[DFT-r2SCAN] Ca2ZnSnF8 [P2/m]: electron mass (at 9° from a) = 0.58 m_e, electron mass (at 9° from the normal to the ab plane) = 0.70 m_e, electron mass (along b) = 1.1 m_e
[DFT-r2SCAN] Cs2CdZnF6 [Fm-3m]: formation energy = -2.75 eV/atom